Calculations on amorphous Si0.68Mg0.32O0.705N0.65 with r2SCAN+rVV10 (remark: a learned potential made the glass) yield a constant-volume specific heat (harmonic approximation, 500 K) of 0.997 J g⁻¹ K⁻¹ and a constant-volume specific heat (harmonic approximation, 600 K) of 1.06 J g⁻¹ K⁻¹.

With r2SCAN+rVV10, we obtain for amorphous Al0.53Hf0.47O0.832N0.602 (remark: a learned potential made the glass) a constant-volume specific heat (harmonic approximation, 100 K) of 0.128 J g⁻¹ K⁻¹, a constant-volume specific heat (harmonic approximation, 150 K) of 0.201 J g⁻¹ K⁻¹, a constant-volume specific heat (harmonic approximation, 200 K) of 0.264 J g⁻¹ K⁻¹, a constant-volume specific heat (harmonic approximation, 250 K) of 0.314 J g⁻¹ K⁻¹, a constant-volume specific heat (harmonic approximation, 300 K) of 0.353 J g⁻¹ K⁻¹ and a constant-volume specific heat (harmonic approximation, 400 K) of 0.405 J g⁻¹ K⁻¹.

Calculations on amorphous Sb28Si20Te30Se22 with r2SCAN+rVV10 (remark: a learned potential made the glass) yield a constant-volume specific heat (harmonic approximation, 100 K) of 0.182 J g⁻¹ K⁻¹, a constant-volume specific heat (harmonic approximation, 150 K) of 0.212 J g⁻¹ K⁻¹, a constant-volume specific heat (harmonic approximation, 200 K) of 0.229 J g⁻¹ K⁻¹, a constant-volume specific heat (harmonic approximation, 250 K) of 0.238 J g⁻¹ K⁻¹, a constant-volume specific heat (harmonic approximation, 300 K) of 0.245 J g⁻¹ K⁻¹ and a constant-volume specific heat (harmonic approximation, 400 K) of 0.251 J g⁻¹ K⁻¹.

With r2SCAN+rVV10, we obtain for amorphous 54.6Al2O3-31.9SiO2-13.4La2O3 (mol%) (remark: a learned potential made the glass) a constant-volume specific heat (harmonic approximation, 500 K) of 0.765 J g⁻¹ K⁻¹ and a constant-volume specific heat (harmonic approximation, 600 K) of 0.804 J g⁻¹ K⁻¹.